Calculations on BaCuP (space group #194) with DFT-r2SCAN yield a magnetic moment of 0.00 μB/formula unit.
With DFT-PBEsol, we obtain for MnAuNiIn (space group #216) (remark: another spin order may be lower) a magnetic moment of 4.00 μB/formula unit.
With SCAN+rVV10, we obtain for Ti2Ag3 (space group P4/nmm) (remark: other calculations of this phase find no net moment) a magnetic moment per formula unit of 0.70 μB.
Calculations on Cs2ZnHfS4 (space group #70) with DFT-PBE yield a magnetic moment of 0.00 μB per formula unit.
Calculations on TlSrF5 (space group P4/mmm) with optB86b-vdW yield a magnetic moment of 0.00 μB/formula unit.
With r2SCAN+U, we obtain for Mn2MoO6 (space group #162) a magnetic moment of 0.00 μB/formula unit.
Calculations on Ba3SiS (space group #62) with r2SCAN+rVV10 yield a total magnetic moment of 0.00 μB/formula unit.
Calculations on EuPt4Ag (space group #216) with DFT-r2SCAN (remark: not the ground state) yield a magnetic moment of 6.79 μB per formula unit.
Calculations on FeCoNi6 (space group Fm-3m) with HISS yield a net moment per formula unit of 9.14 μB.
With DFT-r2SCAN, we obtain for YAg3Te3 (space group #148) a magnetic moment per formula unit of 0.00 μB.
Calculations on YbCuW2O8 (space group #13) with r2SCAN+U (remark: the magnetic order is undecided) yield a total magnetic moment per formula unit of 1.00 μB.
Calculations on TiSi2N4 (space group R-3) with DFT-HSE06 yield a magnetic moment of 0.00 μB per formula unit.
With r2SCAN+rVV10, we obtain for SnGeO4 (space group I41md) a total magnetic moment of 0.00 μB/formula unit.
Calculations on SrLaFe2O5 (space group #123) with DFT-r2SCAN (remark: another spin order may be lower) yield a net magnetisation of 8.71 μB per formula unit.
With DFT-r2SCAN, we obtain for Hf3Co2In3 (space group P-62m) a magnetic moment of 0.00 μB/formula unit.
Calculations on Li3IrH6 (space group #162) with DFT-r2SCAN yield a magnetic moment of 0.00 μB/formula unit.
With DFT-r2SCAN, we obtain for CrB-type yttrium monosilicide a net magnetisation of 0.00 μB per formula unit.
With DFT-r2SCAN, we obtain for Sc2Ta2N (space group #129) a magnetic moment per formula unit of 0.03 μB.
Calculations on LaZrPt (space group #62) with DFT-r2SCAN yield a total spin moment of 0.00 μB/formula unit.
Calculations on BaFe2O3(OH)2·9H2O (space group #2) with r2SCAN+U+rVV10 yield a M_tot per f.u. of 0.00 μ_B.
Calculations on ZnGa4As4S (space group #160) with DFT-HSE06 yield a total spin moment of 0.00 μB per formula unit.
With DFT-r2SCAN, we obtain for LaMg5Zn2 (space group #71) a total magnetic moment of 0.00 μB per formula unit.
Calculations on ZrCrPt14 (space group P4/mmm) with DFT-r2SCAN yield a total spin moment of 0.00 μB/formula unit.
Calculations on Ag3Rh3Co6Al4 (space group #8) with DFT-PBEsol (remark: another spin order may be lower) yield a total spin moment of 9.37 μB per formula unit.